First-principles data

According to r2SCAN+rVV10, cubic strontium fluoride (111) on cubic iron (111) (remark: this method missed its lab check) has an out-of-plane electronic dielectric constant of the film of 2.18.

At the DFT-r2SCAN level, Pt3Sr2Zn4 (Cmce) shows an electric field gradient Vzz at Sr of 2.13 ×10²¹ V/m², an electric field gradient asymmetry η at the strontium nucleus of 0.61, a magnitude of CQ(Sr) of 15.7 MHz and a highest NQR transition frequency for Sr of 2.53 MHz.

According to r2SCAN+rVV10, hexagonal yttrium disilicide (10-10) on orthorhombic titanium digermanide (111) has a work of interfacial separation of 1.79 J/m2, a shortest nearest-neighbour distance across the interface of 2.39 Å and a contact potential of 0.14 eV.

According to DFT-r2SCAN, NaORb (P4/nmm) (at 300 K) has a median phonon mean free path for heat conduction of 2.5 nm, a v_median of heat-carrying phonons of 2.1 km s⁻¹ and a median phonon scattering time for heat-carrying modes of 1.4 ps.

According to DFT-HSE06, the (100) surface of MgZnSe2 (P-4m2) (ending in MgSe over ZnSe, from the bulk band edges) has a CBM depth below vacuum of 3.41 eV.

At the SevenNet-l3i5 (machine-learned potential) level, Ba2NiTeO6 (Fm-3m) (remark: not the ground state) shows a min. optical phonon freq. at Γ (imag. as negative) of 106.2 cm-1.

At the DFT-PBEsol level, neutral antisite yttrium on the nickel sublattice in NiPb3Y5 (P63/mcm) (36-atom cell) shows a DOS within ~0.4 eV of EF of 0.822 states/eV per atom.

According to r2SCAN with spin–orbit coupling, bismuth sulfide (Bi2S3) (R-3m) (remark: The undoped crystal's own electrons and holes change the coefficient by 10 μV/K or more up to 10¹⁹ per cm³ at 600 K and up to 10²⁰ at 900 K, and the second set's often at heavier doping and lower temperature too. Those values, of which some even have their sign reversed, hang on the gap, and on giving electrons and holes the same relaxation time. r2SCAN usually makes a gap too narrow. HSE06 gives these bands a gap of 0.61 eV) has an undoped thermopower at 300 K with ∇T along a of -379 μV K⁻¹, an undoped thermopower at 600 K with ∇T along a of -202 μV K⁻¹, an undoped thermopower at 900 K with ∇T along a of -144 μV K⁻¹, an intrinsic c-axis thermopower at 300 K of 114 μV K⁻¹, an intrinsic c-axis thermopower at 600 K of 302 μV K⁻¹ and an intrinsic c-axis thermopower at 900 K of 368 μV K⁻¹.

According to DFT-r2SCAN, AgSn (P21/m) has a formation energy per atom of 0.12 eV/atom.

According to DFT-r2SCAN, V9CN8 (P-6m2) has a net magnetization of 0.00 Bohr magnetons per atom.

At the DFT-r2SCAN level, Cu4Ge3SbSr2 (P-4m2) (remark: metallic, and in good metals electrons carry most of the heat) shows a ratio of bulk to shear moduli (K/G) of 2.12, a longitudinal sound velocity of 4.35 km s⁻¹, a shear-wave speed cs of 2.34 km s⁻¹, an average elastic wave velocity vm of 2.61 km s⁻¹, a Debye temperature of 289 K and a minimum phonon thermal conductivity of 0.70 W/(m·K).

According to DFT-HSE06, Hf on Zr's site next to Ti on Zr's site in monoclinic ZrO2 (P21/c) (remark: the host may rearrange around Ti_Zr(+2)) has a pairing energy for Fermi level at the host's own trapped hole's level (positive = bound) of -0.15 eV.

According to r2SCAN+rVV10, silver (111)/Ti-terminated Ti2SC (0001) (211 MAX structure) has a work of separation (WoS) of 3.26 J/m2, a min(W_sep, 2γ_metal) of 2.48 J/m2, a Young contact angle θY of 0 deg and an interfacial separation of 2.46 Å.

According to r2SCAN+rVV10, LiRuCl2F4 (P-421m) has a net magnetization of 0.00 Bohr magnetons per atom.

At the r2SCAN+rVV10 level, Br3I3K8O (R-3m) shows a mean Bader atomic volume of potassium of 22.5 Å3, a mean Bader atomic volume of oxygen of 23.9 Å3, a mean Bader atomic volume of iodine of 59.6 Å3 and a mean Bader atomic volume of bromine of 48.2 Å3.

According to DFT (LDA), Ni5Al6 (Immm) (remark: doubtful: the average over energy may be far from the value at the Fermi level itself, and can even change the other way) has a DOS within ~0.4 eV of EF of 0.389 states/eV per atom.

At the r2SCAN with HSE06's shift level, glassy Ge14Sb24Te62 (remark: a learned potential made the glass; this method failed a lab check: Tauc gap, between like materials) shows a theoretical optical band gap (Tauc) of 0.598 eV.

At the DFT-r2SCAN level, 99Ru Mössbauer spectroscopy of Co4Mn5Ru (P4/mmm) shows a δIS (Ru, rel. to Ru metal) of -0.01 mm/s, a Ru quadrupole coupling constant of -0.05 mm/s, an electric field gradient Vzz at Ru of -0.64 ×10²¹ V/m² and an electric field gradient asymmetry η at the ruthenium nucleus of 0.00.

According to HSE06 with spin–orbit coupling, chalcopyrite ZnSiAs2 (I-42d) has a Seebeck coefficient α at 900 K without doping of -152 μV K⁻¹.

According to DFT-HSE06, CsKO4Os (I-4) has a min. optical phonon freq. at Γ (imag. as negative) of 57.07 cm-1.

According to r2SCAN with spin–orbit coupling, AcBrO4W (C2/m) has a SOC-induced valence-band spin splitting of 0.00 meV, a valence-band linear Rashba/Dresselhaus spin-splitting coefficient of 0.00 eV Å, an energy separation of the spin-split conduction bands of 0.00 meV and a spin-splitting parameter α of the conduction band of 0.00 eV Å.

At the HSE06 with spin–orbit coupling level, electrons in the conduction band of BiLiO4Pd2 (P4/nmm) shows a maximum power factor per unit relaxation time (PF/τ) for Seebeck magnitudes ≥ 100 μV/K at 900 K of 31 ×10¹⁰ W/(m K² s).

According to DFT-r2SCAN, Ba3YZn4 (P4/mmm) has a hyperbolic bandwidth of 0.00 eV and an average imaginary part of the interband relative permittivity (800–2500 nm) of 33.

According to DFT-r2SCAN, Ca2LaO6Ta (Pc) (remark: signs depend on the cell's orientation) has a second-order NLO tensor element d32 of 2.04 pm/V, a second-order NLO tensor element d31 of -1.55 pm/V, a second-order NLO tensor element d11 of 1.00 pm/V, a second-order NLO tensor element d12 of -0.95 pm/V, a second-order NLO tensor element d13 of -0.86 pm/V and a second-order NLO tensor element d33 of 0.69 pm/V.

According to r2SCAN+D4, an isolated sheet of BiIn2SbTe6 (Pm) (2 layers) has a cleaving energy of 0.26 J/m2.

At the r2SCAN with spin–orbit coupling level, holes in K3MoO3(PO4) (C2/m) (remark: The holes are so heavy that they may hop rather than move in bands, which the calculation assumes) shows a maximum power factor per unit relaxation time (PF/τ) at 300 K of 1.8 ×10¹⁰ W/(m K² s), a maximum power factor per unit relaxation time (PF/τ) at 600 K of 1.2 ×10¹⁰ W/(m K² s) and a maximum power factor per unit relaxation time (PF/τ) at 900 K of 1.2 ×10¹⁰ W/(m K² s).

At the LAK level, AlC2Ti (P-6m2) shows a theoretical energy gap of 0.00 eV.

According to DFT-r2SCAN, Lu2RhRu (Fm-3m) has a closest Lu–Rh contact distance of 2.87 Å and a closest Lu–Ru contact distance of 2.87 Å.

At the r2SCAN with spin–orbit coupling level, MgP2 (P43212) shows an intrinsic carrier concentration at 900 K of 1.2e+16 per cm³.

According to PBEsol+DMFT at 600 K with a fixed double counting, Cr3NZn (P-4m2) (double counting: fixed, bands: pbesol, kelvin: 600) has a spectral weight on magnetic ions normalised to the total at the poorer edge of the DMFT energy gap, assigned 0 if there is no gap or a broad band sets it of 0.00 %.

At the r2SCAN shifted to the HSE06 gap level, Pu2N2F (C2/m) shows a theoretical blueshift of the absorption onset from the bandgap of 0.01 eV, a threshold energy for direct absorption of 10 per micrometer of 0.50 eV, an absorption coefficient at 589 nm from direct transitions of 21 per μm and a limiting efficiency of a 0.5-micrometre-thick solar cell based on the direct absorption spectrum of 12.8 %.

According to DFT-r2SCAN, calcium nitride (Ca3N2) (C2/m) has a wavenumber of the highest-lying longitudinal polar phonon of 578 cm-1.